Simulation summary

When CdIn2SiAs4 (I-42m) is calculated with r²SCAN+rVV10, the calculated least direct gap is 0.66 eV and the calculated band gap with spin-orbit coupling is 0.59 eV.
When Cu2Cd3Cl8 (C2/m) is calculated with HSE06, the calculated least direct gap is 3.25 eV and the calculated band gap with spin-orbit coupling is 3.18 eV.
When ZnTaWN3 (R3m) is calculated with HSE06, the calculated least direct gap is 0.16 eV.
When strontium hypophosphite (C2/c) is calculated with HSE06, the calculated least direct gap is 7.14 eV and the calculated band gap with spin-orbit coupling is 7.02 eV.
We ran r²SCAN+rVV10 on Pb2Br3Cl (C2/m) and found that its calculated least direct gap is 3.41 eV and its calculated band gap with spin-orbit coupling is 2.74 eV.
We ran HSE06 on K3LaGe2O7 (P63/mmc) and found that its calculated least direct gap is 4.83 eV and its calculated band gap with spin-orbit coupling is 4.83 eV.
We ran HSE06 on WP2O7 (P2_1) and found that its calculated least direct gap is 1.89 eV.
We ran HSE06 on Ba5Ho8Mn4O21 (I4/m) (remark: 4f levels left out) and found that its calculated least direct gap is 3.34 eV.
When Rb2Mn3S4 (Ibam) is calculated with HSE06, the calculated least direct gap is 3.56 eV.
We ran r²SCAN+rVV10 on CsTl2Bi2Cl9 (P-3m1) and found that its calculated least direct gap is 3.34 eV and its calculated band gap with spin-orbit coupling is 2.12 eV.
We ran HSE06 on Rb2VSe3 (Fmmm) and found that its calculated least direct gap is 2.31 eV and its calculated band gap with spin-orbit coupling is 2.19 eV.
We ran r²SCAN on ZnMn2WO6 (R3) and found that its calculated least direct gap is 1.48 eV.